Calculated properties

compound & symmetry & functional & result \\
\hline
SiC & P-6m2 & DFT-PBEsol & unit-cell volume (Z = 1) 18.01 Å³ \\
tetragonal Al5 Co4 Rh1 & P4/mmm, no. 123 & MACE-MPA-0 (machine-learned potential) & cell volume 119.9 Å³; number of formula units Z 1; volume per atom 11.99 Å³ \\
tetragonal Bi2 Fe1 & I4/mcm, no. 140 & DFT-r2SCAN & unit-cell volume (12 atoms) 286.8 Å³ \\
tetragonal Cd1 In2 Se4 & P$\bar{4}$2m, no. 111 & MACE-MPA-0 (machine-learned potential) & unit cell volume (7 atoms) 215.7 Å³; volume per atom 30.81 Å³ \\
MgAg2GeS4 & I-42m & DFT-r2SCAN & unit cell volume (Z = 2) 357.2 Å³ \\
hexagonal Fe3 Si1 Ta2 & P6$_3$/mmc, no. 194 & DFT-r2SCAN & volume of the unit cell 158.0 Å³; number of formula units Z 2 \\
monoclinic Pb4 S2 Se1 Te1 & Pm, no. 6 & r2SCAN+rVV10 & conventional cell volume 237.9 Å³; number of formula units Z 1; volume per atom 29.73 Å³ \\
cubic Cl6 Cs1 Mg2 Rb1 & Fm$\bar{3}$m, no. 225 & DFT-PBEsol & unit cell volume 1002 Å³; number of formula units Z 4 \\